Computed values

* Mg₂Ni₇ (space group C2/m, no. 12): r²SCAN modulus of rigidity (G) 71 GPa, Young's modulus 183 GPa
* Y₃Ni₂Ge₂ (space group Immm, no. 71): r²SCAN modulus of rigidity (G) 41.6 GPa, Young's modulus 108 GPa, Poisson's ratio 0.30, volumetric mass density 6.11 g/cm^3, bulk modulus 91.3 GPa, A^U 0.60